Simulation summary

Formula	Space group	Functional	Result
Sn2GeTe2Se2	No. 12	DFT-LDA	volume of the conventional unit cell 376.9 Å³; number of formula units Z 2
CaIn2S4 (calcium indium sulfide)	No. 97	MACE-MPA-0 (machine-learned potential)	volume of the conventional unit cell 350.7 Å³; number of formula units Z 2; volume per atom 25.05 Å³
intermetallic Ca3Y3Pd4	No. 38	r2SCAN meta-GGA	volume of the conventional unit cell (Z = 2) 491.6 Å³
intermetallic LaYInAl	No. 216	SCAN+rVV10	volume of the conventional unit cell 430.2 Å³; number of atoms in the cell 16; volume per atom 26.89 Å³
Ti3O3N2	Cmcm	r2SCAN meta-GGA	volume of the conventional unit cell (Z = 4) 365.4 Å³; volume per atom 11.42 Å³
CaB2SnO6	R-3	CHGNet 0.3.0 (machine-learned potential)	volume of the conventional unit cell (hexagonal axes) 342.1 Å³; number of atoms in the cell 30; volume per atom 11.40 Å³
B2 LaIn	-	r2SCAN meta-GGA	volume of the conventional unit cell (Z = 1) 61.95 Å³
LuB2C2	No. 140	rev-vdW-DF2	volume of the conventional unit cell 193.5 Å³; number of atoms in the cell 20
intermetallic BeNi3Al2	No. 65	DFT (PBE)	volume of the conventional unit cell (12 atoms) 133.7 Å³; volume per atom 11.14 Å³
MgZrIrTl	F-43m	DFT-LDA	volume of the conventional unit cell 281.8 Å³; number of formula units Z 4; volume per atom 17.61 Å³
Ga3BAs4	No. 160	DFT (PBE)	volume of the conventional unit cell (hexagonal axes) 518.9 Å³; number of atoms in the cell 24; volume per atom 21.62 Å³
ordered InSb0.75P0.25	No. 8	BEEF-vdW	volume of the conventional unit cell (16 atoms) 553.5 Å³
Rb3YBr6	R-3	DFT (PBEsol)	volume of the conventional unit cell (hexagonal axes) 1202 Å³; number of atoms in the cell 30
wurtzite ZnS	P63mc	HISS	volume of the conventional unit cell (Z = 2) 78.41 Å³
MnPoO3	No. 62	r2SCAN+U	volume of the conventional unit cell (Z = 4) 261.2 Å³; volume per atom 13.06 Å³
GdBi3O6 (gadolinium bismuth oxide)	No. 205	r2SCAN+rVV10	volume of the conventional unit cell (80 atoms) 1364 Å³